Computed values

* IrNi₂Sc₃Sn₃ in No. 189: r2SCAN meta-GGA interband imaginary permittivity ε″ at 3 eV 15, interband imaginary permittivity ε″ at 5 eV 9.0
* AuLa₃N in No. 62: r2SCAN+rVV10 La 5d projected DOS at the Fermi level (states/eV per La atom) 0.66, La 4f projected DOS at the Fermi level (states/eV per La atom) 0.053, Au 5d projected DOS at the Fermi level (states/eV per Au atom) 0.071, N 2p projected DOS at the Fermi level (states/eV per N atom) 0.045
* Ba₄Cl₅Sb in No. 71: HSEsol calculated band gap E_g 1.8 eV
* BaGa₂IrZn in No. 123: r2SCAN meta-GGA shear modulus 43.6 GPa, modulus of elasticity in tension 112 GPa, Poisson's ratio 0.28, density 7.78 g/cm^3, K 84.1 GPa, universal elastic anisotropy (A_U) 2.9
* BiSiTe₃ in No. 148, freestanding sheet, 3-layer stack: PET-OMAD-S+D3(BJ) (machine-learned potential) cleaving energy 0.6 J m⁻²
* mullite-type Al₄Bi₂O₉, Er-for-Bi substitution, growth conditions most conducive to defect formation: r2SCAN with HSE06 band edges defect formation energy at the valence band maximum (q = 0) 1.31 eV, defect formation energy at the valence band maximum (q = -1) 5.61 eV, defect formation energy at the valence band maximum (q = -2) 9.57 eV
* Ca₃PdSr in No. 31: r2SCAN+rVV10 bare plasma frequency ω_pl 2.08 eV, RMS Fermi velocity 3.17 ×10⁵ m/s, ρ·λ 38.7 ×10⁻¹⁶ Ω m², minimum plasma energy ħω_p 1.88 eV, ħω_p (max) 2.24 eV, resistivity × MFP along the best axis 34.9 ×10⁻¹⁶ Ω m²
* Cd₃F₆S₂Sn in No. 12: r2SCAN shifted to the HSE06 gap refractive index (589 nm, 41° from c) 1.87, refractive index along the b axis at 589 nm 1.96, 589 nm refractive index along an indicatrix axis inclined at 45° to a 2.03
* Sb₂SnTe₃Y₆ in No. 12: r2SCAN+rVV10 (remark: metallic, and in good metals electrons carry most of the heat) ratio of bulk to shear moduli (K/G) 1.64, speed of longitudinal sound waves 4.39 km/s, sound velocity v_T (shear mode) 2.55 km/s, Debye velocity 2.83 km/s, Debye temperature 272 K, κ_L,min 0.55 W/(m·K)
* Ga₄S₇Sn in No. 7: r2SCAN+rVV10 ΔE_f -0.8 eV atom⁻¹
* AlBaN₅O₃Si₄ in No. 36, temperature: 300 K: r2SCAN meta-GGA upper cut-off frequency enclosing 50% of the integrated spectral thermal conductivity κ(ω) 258 cm^-1, upper cut-off frequency enclosing 90% of the integrated spectral thermal conductivity κ(ω) 583 cm^-1
* C32H32N6O2 in P-1: r2SCAN + SOC band gap E_g including spin-orbit coupling (r2SCAN) 2.69 eV
* ordered NiGe₀.₅Si₀.₅ in No. 129, (001)-plane biaxial strain: +3%: DFT-LDA near-Fermi-level density of states (DOS, window half-width ≈ 0.2 eV) 0.327 states/eV per atom
* InNb₁₄Ti in No. 123: r2SCAN meta-GGA ⟨V_Bader⟩(Ti) 12.0 Å3, ⟨V_Bader⟩(Nb) 18.4 Å3, ⟨V_Bader⟩(In) 21.7 Å3
* Cu₃In₂Sb in No. 123: DFT (PBEsol) near-Fermi-level density of states (DOS, window half-width ≈ 0.2 eV) 0.350 states/eV per atom
* ordered Hg₀.₅Cd₀.₅Te in No. 115: r2SCAN+rVV10 mass-specific heat capacity at 300 K 0.172 J/g·K